DFT results

Formula, Symmetry, Method, Result
lanthanum yttriate, P3m1, MACE-MPA-0 (machine-learned potential), conventional cell volume 76.42 Å³; number of formula units Z 1
beryllium dichloride, Fm-3m, r²SCAN+D3(BJ), unit cell volume (Z = 4) 210.9 Å³